r²SCAN+rVV10 run on ordered NbSe0.5S1.5 [P3m1] finished: wavelength (dip in reflectance) = 580 nm, reflectance (dip in reflectance) = 31 %
r²SCAN run on skutterudite SrRu4Sb12 finished: rms displacement along one axis at 298 K (Sr) = 0.127 Å, rms displacement along one axis at 298 K (Ru) = 0.068 Å, rms displacement along one axis at 298 K (Sb) = 0.077 Å
r²SCAN+rVV10 with independent particles and HSE06's gap run on Na3Cu3SeS2 [Cmcm] finished: spread of the onset of absorption between polarisations = 1.59 eV, electronic permittivity by independent particles = 5.56, limiting solar efficiency of a film 500 nm thick = 18.7 %
GFN1-xTB (tight binding) run on C4Si [R3m], under uniaxial strain of -2.4% in the [0001] direction finished: electron effective mass = 0.73 electron masses
HSE06 run on ordered In0.5Al0.5Au [P4/mmm] finished: calculated band gap = 0.00 eV
B3LYP run on zinc-blende aluminum antimonide, structure from r2SCAN with the rVV10 vdW correction finished: calculated band gap = 2.36 eV; vs experiment: band gap = 1.63 eV (zincblende)
r²SCAN run on Sc2Mn2CSi2 [C2/m], ISPIN = 1 finished: density of states within about 0.2 eV of the Fermi level = 0.768 states/eV per atom, energy relative to the ferromagnetic start = 206.3 meV per Mn atom
r²SCAN+U run on VOF (vanadium(III) oxyfluoride) [P21] finished: volume = 10.8 Å³ per atom
r²SCAN run on CaIrGa3Al [Pmma] finished: states at the Fermi level per eV per atom of its element (Ca 3d) = 0.16, states at the Fermi level per eV per atom of its element (Ir 5d) = 0.20, states at the Fermi level per eV per atom of its element (Ga 4s) = 0.025, states at the Fermi level per eV per atom of its element (Ga 4p) = 0.19, states at the Fermi level per eV per atom of its element (Al 3p) = 0.16
r²SCAN run on Cs2RuO4 [Pnma] finished: magnetic moment = 0.00 μB per atom
LAK run on A15 Zr3Au finished: formation energy = -0.30 eV per atom
r²SCAN run on HfWRe [Imma], (001) surface finished: work function = 4.05 eV
r²SCAN+rVV10 run on Rb2NaUSe4 [P2/m] finished: sizes of spin moments (with spin-orbit coupling, U) = 1.20 μB
r²SCAN run on ScMnPt6 [P4/mmm] finished: quadrupole coupling size (Mn) = 0.595 MHz, highest NQR line (Mn) = 0.178 MHz
phonons alone in r²SCAN, at 300 K run on Sc12C5S7 [P-31m], spin-orbit: if heavy finished: phonon-limited resistivity at 300 K = 30.51 μΩ cm, mean free path of electrons at 300 K in r2SCAN, with any correction for spin-orbit coupling = 11.0 nm
r²SCAN run on BaSrPdSi3 [Fmmm] finished: states at the Fermi level = 0.51 per eV per atom